the tetragonal HfPd₅Si (112) surface [P4/mmm] was studied in r2SCAN (remark: on (112), O next to Hf, H to Hf and Pd), where its barrier to splitting adsorbed H2O in r2SCAN equals 0.35 eV and its transition-state energy for splitting H2O in r2SCAN equals -0.68 eV.